According to r²SCAN, zinc-blende platinum mononitride has a unit-cell volume (Z = 4) of 106.5 Å³.
At the r2SCAN+rVV10 level, Tl3(HPO3)(OH) [R3] shows a unit cell volume (hexagonal axes, 30 atoms) of 503.7 Å³ and a volume per atom of 16.79 Å³.